{"compound": "Nb3WSi2C6", "space_group": "P3m1", "system": "substitutional tantalum impurity at the niobium site (site 1 of 3), 1 in 9", "method": "DFT-LDA", "remark": "doubtful: it includes the strain energy of another functional's geometry", "substitutional energy [eV]": -0.17}
{"compound": "HgZn4Te5", "space_group": "I-4m2", "system": "Bi substituting for Te (site 1 of 3), 1 in 25", "method": "hybrid DFT (HSE06)", "remark": "doubtful", "substitutional energy [eV]": 2.38}
{"compound": "γ-GaSe", "system": "substitutional scandium impurity at the gallium site (site 2 of 2), 1 in 14", "method": "vdW-DF3-opt1", "remark": "doubtful: this method may have relaxed the cell to another structure than the given one", "substitutional energy [eV]": -1.05}
{"compound": "CsCl-type RuAl", "system": "substitutional bismuth impurity at the ruthenium site, 1 in 16", "method": "optB88-vdW", "remark": "doubtful: it includes the strain energy of another functional's geometry", "substitutional energy [eV]": 2.75}
{"compound": "Sr2Au5Al5", "space_group": "Pmmm", "system": "substitutional copper impurity at the gold site (next to 6 Al), 1 in 10", "method": "hybrid DFT (HSE06)", "substitutional energy [eV]": 0.65}
{"compound": "CaY2Au2CuIn3", "space_group": "Cm", "system": "substitutional platinum impurity at the gold site, 1 in 6", "method": "SOGGA11", "remark": "doubtful: it includes the strain energy of another functional's geometry", "substitutional energy [eV]": -0.58}
{"compound": "ordered GaAs0.75Sb0.25", "space_group": "Pmm2", "system": "substitutional germanium impurity at the arsenic site (site 1 of 2), 1 in 12", "method": "hybrid DFT (HSE06)", "remark": "doubtful: it includes the strain energy of another functional's geometry", "substitutional energy [eV]": 1.43}
{"compound": "BaCaAg2Zn2", "space_group": "C2/m", "system": "Mg substituting for Ca, 1 in 4", "method": "DFT (r2SCAN)", "substitutional energy [eV]": 0.41}
{"compound": "Ca3Ru4Ge4", "space_group": "I-43m", "system": "substitutional zinc impurity at the germanium site, 1 in 12", "method": "hybrid DFT (HSE06)", "substitutional energy [eV]": 1.79}
{"compound": "Mg2Si", "space_group": "Pnma", "system": "substitutional silver impurity at the magnesium site (12-fold site), 1 in 16", "method": "DFT (r2SCAN)", "substitutional energy [eV]": 0.34}
{"compound": "Mg3Ag3Zn2", "space_group": "P-1", "system": "Pd substituting for Ag (8-fold site), 1 in 12", "method": "SOGGA11", "remark": "doubtful: it includes the strain energy of another functional's geometry", "substitutional energy [eV]": -1.03}
{"compound": "Sc2Fe3Al", "space_group": "P63/mmc", "system": "Zr substituting for Sc, 1 in 12", "method": "MACE-MPA-0 (machine-learned potential)", "substitutional energy [eV]": -0.04}
{"compound": "InAlBP3", "space_group": "Pmn21", "system": "Sn substituting for In, 1 in 4", "method": "DFT (PBEsol)", "remark": "doubtful", "substitutional energy [eV]": 0.72}
{"compound": "Be2Nb3", "space_group": "P4/mbm", "system": "substitutional vanadium impurity at the niobium site (12-fold site), 1 in 18", "method": "DFT (r2SCAN)", "substitutional energy [eV]": 0.25}
{"compound": "SrMgS2O8", "space_group": "R-3", "system": "substitutional nitrogen impurity at the oxygen site (3-fold site), 1 in 24", "method": "hybrid DFT (HSE06)", "substitutional energy [eV]": 4.99}
{"compound": "SnGe2Si4", "space_group": "C2", "system": "substitutional aluminum impurity at the silicon site (site 2 of 8), 1 in 16", "method": "hybrid DFT (HSE06)", "substitutional energy [eV]": 0.40}
{"compound": "Ni3Zn4", "space_group": "P6_3/m", "system": "substitutional indium impurity at the zinc site (next to 9 Ni and 3 Zn), 1 in 16", "method": "DFT (PBEsol)", "substitutional energy [eV]": 0.33}
{"compound": "Cd5ZnS4Se2", "space_group": "Pmm2", "system": "substitutional aluminum impurity at the cadmium site (next to 2 S and 2 Se), 1 in 20", "method": "r²SCAN+SOC", "remark": "doubtful: it includes the strain energy of another functional's geometry", "substitutional energy [eV]": 0.15}
{"compound": "ScIrAu2", "space_group": "P4/mmm", "system": "substitutional titanium impurity at the scandium site, 1 in 8", "method": "DFT (r2SCAN)", "substitutional energy [eV]": 1.28}
{"compound": "Ag2ClBr", "space_group": "I-42d", "system": "S substituting for Cl, 1 in 8", "method": "PET-OMat-S (machine-learned potential)", "remark": "doubtful: it relaxed to a cell whose proportions differ from the given one's by over 8%", "substitutional energy [eV]": 1.46}
{"compound": "YbPdCu4", "space_group": "F-43m", "system": "substitutional nickel impurity at the copper site, 1 in 16", "method": "AM05", "remark": "doubtful: it includes the strain energy of another functional's geometry", "substitutional energy [eV]": 0.00}
{"compound": "HfMn4Al", "space_group": "F-43m", "system": "Fe substituting for Mn, 1 in 16", "method": "DFT (r2SCAN)", "remark": "doubtful: the cells may be in different spin or electronic states, so their differences needn't come from the stated change", "substitutional energy [eV]": -3.27}
{"compound": "SrP3", "space_group": "C2/m", "system": "substitutional tin impurity at the phosphorus site (site 2 of 4), 1 in 24", "method": "DFT (PBEsol)", "remark": "doubtful", "substitutional energy [eV]": 0.67}
{"compound": "IrRhNi2", "space_group": "P4mm", "system": "Al substituting for Ni (next to 4 Ir and 8 Ni), 1 in 16", "method": "MACE-MPA-0 (machine-learned potential)", "substitutional energy [eV]": -1.63}